Simulation summary

With r²SCAN+rVV10, we obtain for Li2PaI6 (P-31c) a unit-cell volume (Z = 2) of 656.5 Å³.
With SevenNet-l3i5 (machine-learned potential), we obtain for TiV3Co3PdSi4 (Pm, no. 6) a unit-cell volume (Z = 1) of 154.4 Å³.
With DFT (PBEsol), we obtain for fluorite cadmium fluoride (Fm-3m, no. 225) a unit-cell volume (Z = 4) of 155.9 Å³.
With MACE-MPA-0+D3(BJ) (machine-learned potential), we obtain for MgHg2Zn3O6 (P3m1) a unit-cell volume of 164.9 Å³ and a number of formula units Z of 1.
With DFT (PBEsol), we obtain for antifluorite lithium selenide a unit-cell volume (12 atoms) of 210.3 Å³.
Calculations on SnGeS2Se2 (C2/m, no. 12) with r²SCAN+D3(BJ) yield a unit-cell volume of 276.2 Å³ and a number of formula units Z of 2.
With DFT-LDA, we obtain for In4AsP2Sb (P-42m, no. 111) a unit-cell volume of 218.0 Å³ and a number of formula units Z of 1.
With PET-OMat-S (machine-learned potential), we obtain for TiN (P-6m2) a unit-cell volume of 19.73 Å³ and a number of atoms in the cell of 2.